## TiCF7 (space group P2)
r2SCAN+U+rVV10 results
E_form: -2.79 eV atom⁻¹

## orthorhombic palladium metaarsenate (space group Pmna, no. 53)
r2SCAN results
clamped-ion dielectric permittivity ε(∞): 3.55
vibrational part of the static dielectric constant: 2.24
optical refractive index: 1.88
Δn: 0.311
optical reflectivity at photon energies below E_g: 0.094
high-frequency polarizability α_∞: 14.7 Å³ per formula unit

## monoclinic KSeO2H (space group P2_1/m, no. 11)
HSE06 results
compression modulus: 12 GPa

## YCuSnSe3 (space group P21/m)
r2SCAN results
rms displacement of Y along the a axis at 298 K: 0.101 Å
r.m.s. amplitude of vibration of yttrium parallel to the b axis at 298 K: 0.106 Å
rms displacement of Cu along the a axis at 298 K: 0.158 Å
r.m.s. amplitude of vibration of copper parallel to the b axis at 298 K: 0.130 Å
root-mean-square displacement of copper along the c axis at 298 K: 0.141 Å

## monoclinic RbBiCr4O14 (space group P2_1/c, no. 14), Cr self-interstitial (Cr(i)), in equilibrium with the phases into which the crystal would decompose
r2SCAN with HSE06 band edges results
remark: further charges may be stable
defect formation energy at the valence band maximum (q = +6): -4.20 eV
defect formation energy at the valence band maximum (q = +5): -4.73 eV
defect formation energy at the valence band maximum (q = +4): -3.72 eV
defect formation energy at the valence band maximum (q = +3): -2.21 eV
defect formation energy at the valence band maximum (q = +2): -0.76 eV
defect formation energy at the valence band maximum (q = +1): 1.13 eV

## tetragonal EuTi2Ir2 (space group I4/mmm, no. 139)
PBEsol results
average DOS within approximately ±0.2 eV of the Fermi level: 1.431 states/eV per atom
spin polarization around the Fermi energy: 43.36 %
modulus of rigidity (Hill average): 30.94 GPa
E_Hill: 86.47 GPa
elastic stiffness constant C11: 163.8 GPa
elastic stiffness constant C12: 134.7 GPa

## hexagonal Zr4ZnC2Sb (space group P-6m2, no. 187)
r2SCAN results
EFG tensor eigenvalue V_zz for Zn: -10.8 ×10²¹ V/m²
quadrupole asymmetry parameter for zinc: 0.00
abs(C_Q) for Zn: 31.7 MHz
highest-frequency Zn NQR line: 9.52 MHz
EFG tensor eigenvalue V_zz for C: 0.08 ×10²¹ V/m²
quadrupole asymmetry parameter for carbon: 0.00

## tetragonal UAsS (space group P4/nmm, no. 129), neutral S vacancy (V(S)), 24-atom cell, from the pure elements
SevenNet-0 (machine-learned potential) results
ΔE_f: 3.81 eV

## hexagonal La3BeAlS7 (space group P6_3, no. 173), Be vacancy (V(Be)), in the growth that favours it most
r2SCAN with HSE06 band edges results
remark: further charges may be stable
defect formation energy at the valence band maximum (q = +4): -0.65 eV
defect formation energy at the valence band maximum (q = +3): 0.28 eV
defect formation energy at the valence band maximum (q = +2): 0.43 eV
defect formation energy at the valence band maximum (q = +1): 1.55 eV
defect formation energy at the valence band maximum (q = 0): 2.12 eV
defect formation energy at the valence band maximum (q = -2): 4.44 eV

## Rh8Zn5B4 (space group Cmmm)
r2SCAN results
⟨q_Bader⟩(Rh): -0.38 e
⟨q_Bader⟩(Zn): 0.53 e
⟨q_Bader⟩(B): 0.09 e

## hexagonal SrSnSi3O9 (space group P-6c2, no. 188), at 300 K
r2SCAN results
median mean free path of heat carriers: 33 nm
median group velocity of heat-carrying phonons: 3.3 km s⁻¹
median relaxation time τ of the heat carriers: 9.8 ps

## IrSi/Si(111) Schottky junction, with segregated S
r2SCAN with HSE06 band edges results
remark: this method failed its lab check
n-SBH: 0.44 eV
p-SBH: 0.68 eV

## tetragonal Ba2Ag4SnBi3 (space group P-4m2, no. 115)
r2SCAN+rVV10 results
ρλ product along the least favorable axis: 61.4 ×10⁻¹⁶ Ω m²

## cubic ScCoPtAl (space group F-43m, no. 216)
r2SCAN results
aluminum 3p occupation number per atom: 2.6
occupied Al 3p band center relative to the Fermi level: -3.40 eV

## Ta3N5(011)–CuPd(110) interface
r2SCAN+rVV10 results
remark: this method failed its lab check
interfacial cleavage energy: 1.76 J/m^2
adhesion energy W_ad (capped at twice the metal's surface energy): 1.76 J/m^2
wetting angle: 96 deg

## orthorhombic CdZr2TeO8 (space group Cmmm, no. 65)
r2SCAN shifted to the HSE06 gap results
static refractive index n(0): 2.00
clamped-ion dielectric permittivity ε(∞): 3.99
refractive index at 589 nm: 2.04
birefringence Δn at long wavelengths: 0.104
Δn at 589 nm: 0.107
Abbe number: 37

## Cu2CdPbSTe3 (space group Cm)
SevenNet-0 (machine-learned potential) results
compression modulus: 40 GPa

## HoP3O9 (space group Cc)
r2SCAN results
volume per atom: 14.6 Å^3/atom

## orthorhombic Tl2Ag2F7 (space group Cmmm, no. 65)
r2SCAN results
ρλ product along the least favorable axis: 152 ×10⁻¹⁶ Ω m²

## KNaNbOF5 (space group Pna21)
r2SCAN results
root-mean-square displacement of K along one axis at 0 K: 0.063 Å
root-mean-square displacement of Na along one axis at 0 K: 0.065 Å
root-mean-square displacement of Nb along one axis at 0 K: 0.040 Å
root-mean-square displacement of O along one axis at 0 K: 0.072 Å
root-mean-square displacement of F along one axis at 0 K: 0.071 Å

## monoclinic MgSi (space group P2_1/m, no. 11)
r2SCAN results
real part of the dielectric function at 633 nm: 14
absorptive part ε_2 of the complex permittivity for 633 nm light: 21

## hexagonal Mg5Pd3 (space group P-62m, no. 189)
r2SCAN results
unscreened free-electron (Drude) plasma energy: 6.28 eV
lowest of the three principal unscreened plasma energies: 5.54 eV
lowest plasmon energy ħω_pl: 7.49 eV
−Re(ε)/Im(ε) at a wavelength of 633 nm: 0.78
solar absorptivity of the opaque material: 30 %
visible transmittance T_vis at a film thickness of 10 nm: 34 %

## monoclinic NiAl2 (space group P2_1/m, no. 11)
PBEsol results
intrinsic resistivity at 300 K: 20.4 micro-ohm cm

## rhombohedral ZnCdGa2O5 (space group R3m, no. 160), 1 + 1 superlattice
HSE06 results
calculated bandgap energy: 1.93 eV